When Ir6MnW5 (space group Immm, No. 71) is calculated with r²SCAN, the largest spin moment within a sphere is 3.41 μB.
We ran r²SCAN+rVV10 on MoHS (space group P21/m) and found that its states at the Fermi level per eV per atom of its element (Mo 4d) is 0.74, its states at the Fermi level per eV per atom of its element (H 1s) is 0.019 and its states at the Fermi level per eV per atom of its element (S 3p) is 0.13.
We ran HSE06 on PbBaTeO6 (space group P312, No. 149) and found that its volume is 16.5 Å³/atom.
When Al2CaSiN4 (space group I-42m, No. 121) is calculated with r²SCAN, the lattice thermal conductivity in its best direction at 300 K by the Boltzmann equation in r2SCAN is 43.43 W/(m K).
When ordered Ba0.375Sr0.625TiO3 (space group P4/mmm, No. 123) is calculated with HSE06, the calculated band gap is 3.29 eV.
We ran r²SCAN with the gap of HSE06, with independent particles on t-Se and found that its film's extinction coefficient k at 193 nm is 1.15 and its film's refractive index n at 193 nm is 1.72.
When Sr2CaGa4 (space group Immm) is calculated with r²SCAN, the unscreened plasma energy of free electrons is 2.83 eV, the least unscreened plasma energy over polarisations is 1.95 eV, the lowest plasmon is 11.71 eV, the plasmonic quality −ε1/ε2 at 633 nm is 0.13, the sunlight absorbed by an opaque piece is 51 % and the daylight through a 10 nm film is 32 %.
We ran r²SCAN+U+rVV10 on FeAgRb2Cl6 (space group Fm-3m, No. 225) and found that its field gradient Vzz (Fe) is 0.089 ×10²¹ V/m², its field gradient's asymmetry (Fe) is 0.00, its field gradient Vzz (Cl) is 14.1 ×10²¹ V/m², its field gradient's asymmetry (Cl) is 0.00, its quadrupole coupling size (Cl) is 27.8 MHz and its highest NQR line (Cl) is 13.9 MHz.
When Ca4Cu2Ag5 (space group P2/m) is calculated with r²SCAN (remark: metallic, and in good metals electrons carry most of the heat), the bulk over shear modulus is 2.52, the longitudinal sound speed is 3.73 km/s, the transverse sound speed is 1.90 km/s, the mean sound speed is 2.13 km/s, the Debye temperature is 224 K and the minimum lattice thermal conductivity is 0.52 W/(m K).
We ran r²SCAN+rVV10 on Te37Ge36Si27 glass (remark: a learned potential made the glass) and found that its density is 4.765 g/cm³, its Young's modulus is 42.836 GPa, its mean coordination is 3.250, its mean bond length is 2.530 Å and its formation energy is 0.099 eV/atom.
We ran r²SCAN on FeCu2GeS4 (space group Pmn2_1, No. 31) and found that its electrons per atom (filled shells, Ge 4p) is 2.2, its electrons per atom (filled shells, S 3p) is 4.8 and its band centre from the valence band top (filled shells, S 3p) is -4.25 eV.
When Ti4ZnC2Sb (space group P-6m2) is calculated with PBEsol (remark: without LO-TO splitting), the top optical phonon is 631 cm-1.
We ran r²SCAN+rVV10 on bcc Na(100) on orthorhombic VB(010) and found that its work of separation is 1.08 J/m², its shortest distance across is 2.97 Å and its contact potential is -1.33 eV.
We ran r²SCAN on NbTiS4 (space group C2/m, No. 12) and found that its energy of formation is -1.17 eV/atom.
We ran r²SCAN+rVV10 on InAgTeSe (space group I2_12_12_1, No. 24) (at 300 K) and found that its lattice thermal conductivity is 0.71 W/(m K), its isotopically pure lattice thermal conductivity is 0.71 W/(m K), its lattice thermal conductivity in 100 nm grains is 0.57 W/(m K), its lattice thermal diffusivity is 0.54 mm²/s, its isochoric heat capacity is 1.32 MJ/(m³ K) and its heat capacity weighted anharmonic linewidth percent of frequency is 6.5.
When ZrHf3O8 (space group P-1, No. 2) is calculated with r²SCAN, the strongest infrared line is 314 cm-1, the strongest infrared line's intensity is 2660 km/mol, the total infrared intensity is 13091 km/mol and the highest polar longitudinal frequency is 804 cm-1.
When AlRuTi2 (space group P4/mmm, No. 123) is calculated with r²SCAN, the nearest neighbours (Ti–Ru) is 2.66 Å and the nearest neighbours (Ti–Al) is 2.74 Å.
We ran r²SCAN+rVV10 on a neutral carbon vacancy (V(C)) in Ge5C (space group P-3m1, No. 164) (36-atom cell) and found that its calculated gap between filled and empty levels is 0.000 eV.
We ran r²SCAN on Ta2YLuO8 (space group P2, No. 3) (on the lattice of LaYTa2O8) (remark: without LO-TO splitting) and found that its top optical phonon is 781 cm-1.
When ScCuCaSe3 (space group P2_1/m, No. 11) is calculated with r²SCAN, the electron Frohlich coupling is 1.26, the electron polaron binding is 39 meV, the electron polaron mass is 0.71 m_e, the hole Frohlich coupling is 1.70, the hole polaron binding is 53 meV and the hole polaron mass is 1.3 m_e.
We ran r²SCAN with HSE06 band edges on P on S's site in zinc-blende BeS (space group F-43m) (in the growth that favours it most) and found that its formation energy with Fermi level in mid gap is 1.01 eV.
When InPdMg (space group F-43m, No. 216) is calculated with r²SCAN, the shear modulus is 18 GPa and the Young's modulus is 51 GPa.
When Na2IrF6 (space group P-31m) (+1% biaxial strain in the (0001) plane) is calculated with HSE06, the lattice constant a is 5.534 Å, the lattice constant c is 4.644 Å, the density is 4.748 g/cm³, the mean distance to the nearest neighbour is 2.026 Å, the shortest distance from F to its first shell of neighbours is 1.940 Å and the longest distance from F to its first shell of neighbours is 1.940 Å.
We ran r²SCAN on Tc (space group Pm-3n, No. 223) and found that its density is 11.26 g/cm³, its cohesive energy is 6.17 eV/atom and its states at Fermi level is 1.435 per eV per atom. When Tc (P63/mmc) is measured, the cohesive energy is 677 kJ/mol, or 7.02 eV per atom (atomisation enthalpy at 298.15 K). When Tc (hexagonal, P63/mmc) is measured, the density is 11.5 g/cm³ (293.15 K).
We ran r²SCAN+U on NpEuO4 (space group R-3m, No. 166) and found that its reflectance (450 nm) is 22 %, its reflectance (550 nm) is 23 %, its reflectance (633 nm) is 24 % and its reflectance (650 nm) is 24 %.
We ran r²SCAN on AgGaCr4Se8 (space group F-43m) and found that its highest mode slope is 5.5 cm-1/GPa, its highest mode Gruneisen parameter is 1.39, its least Gruneisen parameter of modes from 50 cm-1 is -0.1 and its bulk modulus is 74 GPa.
We ran r²SCAN on amorphous Al42Si25B19Ca14 oxide (remark: a learned potential made the glass) and found that its static dielectric constant is 6.48.
We ran r²SCAN+U (on a learned potential's structures, which DFT didn't relax again where its forces were small, with any size correction from that potential's own relaxations) on FeTlO3 (space group Pnma, No. 62) (ion: Cu, by: interstitial, directions: 1) and found that its migration barrier for interstitial Cu along the easiest path is 0.44 eV.
When ZnBa2B2O6 (space group R-3m, No. 166) is calculated with WC, the hole mass (harmonic mean over directions) is 1.229 m_e.
When ordered ScSi1.5Ge1.5 (space group C2/m, No. 12) is calculated with PBEsol, the energy of formation is -0.46 eV/atom.
When Pb4Ag3F12 (space group Im-3, No. 204) is calculated with r²SCAN, the net moment is 0.05 μB/atom.
We ran r²SCAN on In2AgLiS4 (space group I-42m, No. 121) and found that its mean electron mass is 0.24 m_e.